Computed values

* MgTa₂N₃ (space group P6₃/mcm, #193), H interstitial: r²SCAN H binding energy (one added atom) -1.30 eV, ΔV_rel(H_i) 2.9 Å3, H-induced change in net cell magnetic moment (one atom added) 0.00 μB